We ran Boltzmann equation in r2SCAN on Ce2O2Se (#58) (remark: without scattering by spins) and found that its lattice thermal conductivity anisotropy ratio κ_max/κ_min at 300 K (BTE, r2SCAN) is 3.76, its worst-direction phonon thermal conductivity k_ph at 300 K (Boltzmann transport, r2SCAN) is 1.86 W/(m·K) and its directionally averaged lattice contribution to the thermal conductivity at 300 K (DFT, r2SCAN) is 5.1 W/(m·K).